Computed values

SOGGA run on BiCa2NaO (P4/mmm) finished: conventional cell volume = 106.7 Å³, number of formula units Z = 1
r²SCAN+rVV10 run on HgPb4Te5 (R-3m) finished: conventional cell volume (hexagonal axes) = 983.7 Å³, number of formula units Z = 3, volume per atom = 32.79 Å³